{"compound": "BiHP4O12", "space_group": "P-1", "method": "r²SCAN", "H quadrupolar coupling magnitude [MHz]": 0.216, "highest zero-field quadrupole resonance frequency of the H nuclei [MHz]": 0.168}
{"compound": "AgErS2", "space_group": "I4_1md", "method": "r²SCAN with spin–orbit coupling", "intrinsic carrier concentration at 900 K [per cm³]": 2.1e+16}
{"compound": "ScGdO3", "space_group": "Pnma", "method": "r²SCAN", "largest atomic magnetic moment [Bohr magnetons]": 6.85, "μ0M [T]": 0.00, "magnetic energy difference ΔE = E_other − EFM (lowest-energy other order) [meV per magnetic atom]": -2}
{"compound": "PtRhFe", "space_group": "I4mm", "system": "+1.2% shear strain between [001] and [100]", "method": "r²SCAN", "remark": "not the ground state", "density of states N(E) averaged over approximately EF ± 0.2 eV [states/eV per atom]": 0.671, "average electron speed at the Fermi level [10⁵ m/s]": 5.047, "spin polarization ratio near the Fermi energy [%]": -34.45, "maximum site-projected spin moment [Bohr magnetons]": 3.413}
{"compound": "CuIr2Zr3", "space_group": "Cmmm", "method": "r²SCAN", "spectral reflectance R(λ) at 450 nm [%]": 33, "spectral reflectance R(λ) at 550 nm [%]": 46, "spectral reflectance R(λ) at 633 nm [%]": 59, "spectral reflectance R(λ) at 650 nm [%]": 60}
{"compound": "SnAuMg4", "space_group": "R-3m", "system": "gallium atom occupying a magnesium lattice site (10-fold site), 1 in 16", "method": "PBEsol", "density of states N(E) averaged over approximately EF ± 0.4 eV [states/eV per atom]": 0.370}
{"compound": "Lu2TiO5", "space_group": "Ama2", "method": "r²SCAN", "self-trapped electron level depth [eV]": 1.72, "electron self-trapping energy [eV]": 0.78, "electron self-trapping energy at a metal or metalloid site [eV]": 0.78}
{"compound": "WTa2Si3C6", "space_group": "P3m1", "method": "PET-OMat-S (machine-learned potential)", "lowest zone-center optical phonon frequency (negative if imaginary) [cm-1]": 51.82}
{"compound": "Ag4SnBi", "space_group": "P4/mmm", "method": "HSE06", "remark": "without LO-TO splitting", "highest Γ-point phonon frequency [cm-1]": 122}
{"compound": "C10H6Br4Cl2CoN2", "space_group": "P-4b2", "method": "r²SCAN+rVV10", "enthalpy of formation [eV atom⁻¹]": -0.09}
{"compound": "CrCoSi", "space_group": "Pnma", "method": "r²SCAN", "mean atomic volume [Å3/atom]": 12.0}
{"compound": "epsilon-TaN", "space_group": "P-62m", "system": "at 4 GPa", "method": "HSE06", "lowest zone-center optical phonon frequency (negative if imaginary) [cm-1]": 155.7}
{"compound": "Nb4VO12", "space_group": "P1", "method": "r²SCAN+U", "enthalpy of formation [eV atom⁻¹]": -2.85}
{"compound": "AlReGe", "space_group": "P4/nmm", "method": "r²SCAN", "enthalpy of formation [eV atom⁻¹]": -0.25}
{"compound": "GeBiO2I", "space_group": "I4mm", "method": "HSE06", "density ρ [g/cm^3]": 7.012, "mean nearest-neighbour distance [angstrom]": 2.436, "cell parameter a [angstrom]": 3.875, "cell parameter along the c axis [angstrom]": 13.90, "⟨dNN⟩ (Ge site, 4-fold coordination) [angstrom]": 2.168}
{"compound": "PdFeF6", "space_group": "R-3", "method": "r²SCAN+U and HSE06", "band center of the strongest IR absorption [cm-1]": 504, "maximum IR mode intensity [km/mol]": 1525, "total IR intensity [km/mol]": 3372, "highest polar LO phonon frequency [cm-1]": 646}